Simulation summary

DFT-PBEsol predicts that NaLa2TlTe4 [P2/m] has a unit cell volume (8 atoms) of 280.9 Å³. MACE-MPA-0 (machine-learned potential) gives triclinic Al₂Ag₂Se₂TeS [#1] a unit-cell volume of 207.5 Å³ and a number of formula units Z of 1. MACE-MPA-0 (machine-learned potential) predicts that cubic Co (cobalt) [#227] has a cell volume (24 atoms) of 276.2 Å³. DFT-PBEsol gives Cs3RbK2Sb2 [P3m1] a unit cell volume of 383.1 Å³ and a number of atoms in the cell of 8.